r2SCAN+rVV10 predicts that KTcCl3 [C2/c] has a bulk elastic modulus of 22 GPa.

r2SCAN predicts that LaCuZnP₂ [P3m1] (remark: without LO-TO splitting) has a highest phonon wavenumber at q = 0 (without LO–TO splitting) of 331 cm^-1.

r2SCAN+rVV10 predicts that Sr₅Bi₂O₂ [P4/mmm] has a total magnetic moment per atom of 0.0 μB/atom.

r2SCAN+rVV10 predicts that Sr₂PbBiP [P2₁/m] has an E above hull of 42 meV per atom, an energy of cohesion of 3.49 eV per atom, a crystal density of 5.85 g/cm^3 and an E_form (SOC) of -0.859 eV per atom.

r2SCAN gives La₅Zn₂Bi [I4/mcm] a total magnetic moment per atom of 0.1 μB/atom.

r2SCAN gives CuSbS [Pnma] an interband part of Im ε(ω) at a photon energy of 3 eV of 14 and an interband part of Im ε(ω) at a photon energy of 5 eV of 8.4.

r2SCAN predicts that HfZr₂N₃ [Immm] has a NN Hf–N separation of 2.24 Å and a NN Zr–N separation of 2.28 Å.

PBEsol predicts that Ba₂Mg₂AgAu₃Zn₂ [C2] has an electronic DOS in a window of about ±0.2 eV centered on the Fermi energy of 0.443 states/eV per atom.

r2SCAN predicts that Na5UO6 [C2/m] has an E above hull of 43 meV per atom, an energy of cohesion of 4.59 eV per atom, a crystal density of 4.78 g/cm^3 and an E_form (SOC) of -2.307 eV per atom.

r2SCAN gives MgNbRh₂ [Fm3̄m] a plasma frequency ω_p of 3.62 eV, a root-mean-square Fermi velocity of 3.15 ×10⁵ m/s and an electrical resistivity times electron MFP of 12.7 ×10⁻¹⁶ Ω m².

LDA gives Ta₃MoCo₂Cu₂ [P4mm] (remark: doubtful: it includes the strain energy of another functional's geometry) a ΔH_f of 0.1 eV per atom.

r2SCAN predicts that Zr₃Ti₃CoAs₂ [P6̄2m] has a reflectance dip wavelength of 480 nm and a reflectance at the local minimum of the reflection spectrum of 44 %.

r2SCAN predicts that BeS [P63mc] (at 600 K) has a median mean free path of heat carriers of 66 nm, a median heat-carrier speed of 4.6 km/s and a κ-weighted median phonon relaxation time of 15 ps.

LDA gives Mg₂SiGeSb₄ [I4̄] a bulk elastic modulus of 48 GPa.

LDA predicts that the (0001) surface of MgPd4Sn2 [R-3m] (21.7 Å film) (remark: doubtful: it includes the strain energy of another functional's geometry) has a specific surface energy of 0.8 J/m^2.

r2SCAN predicts that the (001) surface of ScTi2 [Cmcm] (ending in ScTi2 over ScTi2) has an azimuthally averaged tensile surface stress of 0.8 N/m.